crystal  symmetry  theory  result
hexagonal Pt1 Y1  No. 194  GGA-PBEsol  volume of the unit cell (Z = 2) 91.48 Å³; volume per atom 22.87 Å³
orthorhombic Li3 Nb1 S2 Se2  No. 35  HSE  cell volume (Z = 2) 472.1 Å³
Li2TiWN4  Pc  r²SCAN  volume of the unit cell 195.0 Å³; number of atoms in the cell 16; volume per atom 12.19 Å³
rhombohedral Al2 B1 In1 Sb4  No. 160  DFT-LDA  cell volume (hexagonal axes, 24 atoms) 645.8 Å³
orthorhombic Ag2 Ni3 Rh1  No. 38  GGA-PBEsol  cell volume (12 atoms) 157.0 Å³; volume per atom 13.09 Å³
Pd2AgSn4  R-3m  GGA-PBEsol  volume of the conventional unit cell (hexagonal axes, 21 atoms) 453.4 Å³
tetragonal Ca3 Hg2  No. 127  SevenNet-l3i5 (machine-learned potential)  volume of the unit cell 309.1 Å³; number of atoms in the cell 10; volume per atom 30.91 Å³
tetragonal ordered W0.5Mo0.5O3  No. 99  MACE-MPA-0 (machine-learned potential)  unit-cell volume 116.6 Å³; number of atoms in the cell 8
monoclinic Fe10 Ir3 Y5  No. 12  GGA-PBE  cell volume V (Z = 2) 583.2 Å³; volume per atom 16.20 Å³
rhombohedral B1 Ga5 In1 Sb7  No. 160  r²SCAN  cell volume V (hexagonal axes, Z = 3) 1183 Å³
Sn2ZrSe5Te  Cm  vdW-DF-cx  conventional cell volume (18 atoms) 486.2 Å³
orthorhombic Ge2 Hf1 Si2 Ti1  No. 22  PET-OMat-S (machine-learned potential)  unit cell volume 389.1 Å³; number of formula units Z 4; volume per atom 16.21 Å³
monoclinic O3 Ra4 S1  No. 12  PET-MAD-S 1.6+D3(BJ) (machine-learned potential)  unit cell volume 437.5 Å³; number of atoms in the cell 16
tetragonal O3 W1  No. 113  r²SCAN  unit cell volume 224.3 Å³; number of formula units Z 4; volume per atom 14.02 Å³
orthorhombic Pd2 Sn4 Y1  No. 62  r²SCAN  volume of the conventional unit cell (Z = 4) 625.5 Å³; volume per atom 22.34 Å³
orthorhombic Ag1 K2 S4 V1  No. 70  r²SCAN+rVV10  unit cell volume 1620 Å³; number of atoms in the cell 64